Simulation summary

YbTh(PO4)2 (C2) by r2SCAN meta-GGA → P–O nearest-neighbor distance 1.51 angstrom, Th–O nearest-neighbor distance 2.39 angstrom, Yb–O nearest-neighbor distance 2.41 angstrom
InAl3P3As (P3m1) by r2SCAN meta-GGA → lowest optical phonon frequency at Γ (imaginary shown as negative) 58.48 cm⁻¹, ε_∞ (isotropic average) 8.002, long-wavelength index of refraction (isotropic average) 2.829, n_e − n_o 0.078
wurtzite AlSb, conduction-band electrons by r²SCAN with spin–orbit coupling → peak thermoelectric power factor per relaxation time at 300 K 52 ×10¹⁰ W/(m K² s), peak thermoelectric power factor per relaxation time at 600 K 110 ×10¹⁰ W/(m K² s), peak thermoelectric power factor per relaxation time at 900 K 180 ×10¹⁰ W/(m K² s)
Rb3NaAu2Bi2 (No. 6) by HSE06 hybrid DFT → calculated band gap 1.0 eV
Ca2AuSb (No. 225), point defect v(Ca), in the growth environment that most promotes this defect by r²SCAN+rVV10 with HSE06 band edges → charge-state 0 formation energy (E_F at the VB maximum) 0.67 eV, charge-state -1 formation energy (E_F at the VB maximum) 0.67 eV, charge-state -2 formation energy (E_F at the VB maximum) 0.67 eV
Ca6MgCd3Al2 (No. 107) by r²SCAN+SOC → average volume per atom 27 Å³ per atom
a-Ti0.47Zn0.34Nb0.19O1.755 by r²SCAN+rVV10 (remark: a learned potential made the glass) → harmonic specific heat at 500 K 0.675 J/(g K), harmonic specific heat at 600 K 0.698 J/(g K)
Ca2Al2Hf2O9 (Pbcn), Li on Ca's site, in the growth that favours it most by r²SCAN with HSE06 band edges (remark: further charges may be stable) → E_form (E_F at midgap) 0.27 eV